{"compound": "ScMnRuSi2", "space_group": "I-4m2, tetragonal", "method": "r²SCAN", "conventional cell volume (10 atoms) [Å³]": 153.2}
{"compound": "MoAlO2", "space_group": "R-3m, rhombohedral", "method": "GGA-PBEsol", "cell volume (hexagonal axes, 12 atoms) [Å³]": 130.6, "volume per atom [Å³]": 10.88}
{"compound": "TmAu2", "space_group": "I4/mmm, tetragonal", "method": "GGA-PBEsol", "unit-cell volume (6 atoms) [Å³]": 116.8, "volume per atom [Å³]": 19.47}
{"compound": "Mn5B2Ge", "space_group": "I4/mcm, tetragonal", "method": "r²SCAN", "conventional cell volume (32 atoms) [Å³]": 343.4}
{"compound": "titanium trifluoride (TiF3)", "space_group": "I4_1/a, tetragonal", "method": "r2SCAN+U", "unit cell volume (Z = 8) [Å³]": 603.8}
{"compound": "In2AlN3", "space_group": "P-3m1, trigonal", "method": "MACE-MPA-0 (machine-learned potential)", "unit cell volume (Z = 1) [Å³]": 68.72}
{"compound": "SrPbTi2O6", "space_group": "Pmm2, orthorhombic", "method": "CHGNet 0.3.0 (machine-learned potential)", "unit cell volume (Z = 1) [Å³]": 129.5}
{"compound": "Hg3SeTe2", "space_group": "I-4m2", "method": "SG4", "unit cell volume [Å³]": 391.8, "number of formula units Z": 2}
{"compound": "LaUO4", "space_group": "I4_1/amd, tetragonal", "method": "r²SCAN", "cell volume [Å³]": 331.7, "number of atoms in the cell": 24, "volume per atom [Å³]": 13.82}
{"compound": "MnFeGa2Rh4O12", "space_group": "Pmm2, orthorhombic", "method": "r2SCAN+U", "cell volume [Å³]": 212.0, "number of formula units Z": 1, "volume per atom [Å³]": 10.60}
{"compound": "In4S4TeSe", "space_group": "P1, triclinic", "method": "rev-vdW-DF2", "conventional cell volume [Å³]": 252.0, "number of formula units Z": 1, "volume per atom [Å³]": 25.20}
{"compound": "Nd2Ti3O9", "space_group": "C2/m, monoclinic", "method": "GGA-PBEsol", "unit cell volume (56 atoms) [Å³]": 681.0}
{"compound": "Ca2Y4AlGaO2", "space_group": "I4/mmm", "method": "mBEEF", "unit-cell volume [Å³]": 427.2, "number of formula units Z": 2}
{"compound": "BiSbTe3", "space_group": "P2/m, monoclinic", "method": "PBE+D3", "cell volume [Å³]": 345.5, "number of atoms in the cell": 10}
{"compound": "Cs2KSc3F12", "space_group": "R-3m", "method": "r²SCAN", "unit cell volume (hexagonal axes, Z = 3) [Å³]": 996.3}
{"compound": "FrRb2TaO4", "space_group": "I-42m, tetragonal", "method": "PET-MAD-S 1.6 (machine-learned potential)", "cell volume (Z = 2) [Å³]": 383.3}
{"compound": "HgInAs", "space_group": "C2/m, monoclinic", "method": "GGA-PBEsol", "cell volume (Z = 4) [Å³]": 281.1, "volume per atom [Å³]": 23.42}
{"compound": "NaLaCo4P4", "space_group": "P4/mmm", "method": "r²SCAN", "unit-cell volume [Å³]": 146.5, "number of atoms in the cell": 10, "volume per atom [Å³]": 14.65}
{"compound": "Cu2CoBr4", "space_group": "I-42m, tetragonal", "method": "BEEF-vdW", "conventional cell volume [Å³]": 378.8, "number of atoms in the cell": 14}
{"compound": "guanajuatite (bismuth(III) selenide)", "method": "vdW-DF-cx", "cell volume V (20 atoms) [Å³]": 550.2}
{"compound": "Ba2Y2LiCuSe6", "space_group": "Pm", "method": "PET-OMAD-S (machine-learned potential)", "cell volume V [Å³]": 317.6, "number of atoms in the cell": 12}
{"compound": "Sn2Ge3S5", "space_group": "Immm, orthorhombic", "method": "GGA-PBEsol", "unit cell volume [Å³]": 418.0, "number of atoms in the cell": 20}
{"compound": "SrSnH6", "space_group": "R-3m, rhombohedral", "method": "r²SCAN", "unit-cell volume (hexagonal axes) [Å³]": 280.1, "number of formula units Z": 3}
{"compound": "CuInSe2", "space_group": "P-4m2", "method": "GGA-PBEsol", "unit cell volume (4 atoms) [Å³]": 96.48}
{"compound": "ZrZn", "space_group": "Pm-3m", "method": "r2SCAN+SOC", "unit cell volume (Z = 1) [Å³]": 36.68}
{"compound": "InBiS2", "space_group": "R3m, rhombohedral", "method": "LDA", "conventional cell volume (hexagonal axes, 12 atoms) [Å³]": 298.3}
{"compound": "MgGeO3", "space_group": "P4mm", "method": "MACE-MPA-0+D3(BJ) (machine-learned potential)", "volume of the unit cell (Z = 1) [Å³]": 56.23}
{"compound": "TiPd7", "space_group": "Fm-3m, cubic", "method": "EAM (force field)", "unit cell volume [Å³]": 486.9, "number of atoms in the cell": 32, "volume per atom [Å³]": 15.22}
{"compound": "Ga3B4N4P3", "space_group": "R3m, rhombohedral", "method": "rev-vdW-DF2", "unit cell volume (hexagonal axes) [Å³]": 478.5, "number of formula units Z": 3}
{"compound": "FeF2", "space_group": "Fm-3m", "method": "GGA-PBE", "unit cell volume [Å³]": 133.9, "number of formula units Z": 4, "volume per atom [Å³]": 11.16}
{"compound": "beta-HgS", "space_group": "F-43m", "method": "LAK", "volume of the conventional unit cell [Å³]": 221.1, "number of formula units Z": 4}
{"compound": "iridium diselenide (IrSe2)", "space_group": "Pnma, orthorhombic", "method": "RPBE", "unit cell volume [Å³]": 496.3, "number of formula units Z": 8}